DFT results

Q: What does PBE+D3(BJ) give for a two-dimensional (2D) nanosheet of 1T-SnSe2 (4 ML)?
A: The energy of cleavage is 0.4 J/m^2.

Task: estimate the PBE+D3(BJ) result for a two-dimensional (2D) nanosheet of monoclinic Ga2Te2ClI (space group P2/m, No. 10) (2 ML).
Answer: energy of cleavage 0.2 J/m^2

Q: What does rVV10 give for a two-dimensional (2D) nanosheet of orthorhombic SnS (space group Pnma, No. 62) (3 ML)?
A: The energy of cleavage is 0.6 J/m^2.

Q: What does r2SCAN+D3(BJ) give for a two-dimensional (2D) nanosheet of monoclinic AlCl3 (space group C2/m, No. 12) (1 ML)?
A: The energy of cleavage is 0.2 J/m^2.

Task: estimate the PBE+D3(BJ) result for a two-dimensional (2D) nanosheet of monoclinic ZrSnS2Se2 (space group Pm, No. 6) (1 ML).
Answer: energy of cleavage 0.4 J/m^2

Q: What does PBE+D3(BJ) give for a sheet of TaS2 (space group R-3m) (1 layer)?
A: The energy of cleavage is 0.6 J/m^2.

Q: What does PBE+D3(BJ) give for a two-dimensional (2D) nanosheet of 4H-PbI2 (space group P6_3mc, No. 186) (2 ML)?
A: The energy of cleavage is 0.2 J/m^2.

Q: What does PBE+D3(BJ) give for a two-dimensional (2D) nanosheet of trigonal VSe2 (space group P-3m1, No. 164) (1 ML)?
A: The energy of cleavage is 0.6 J/m^2.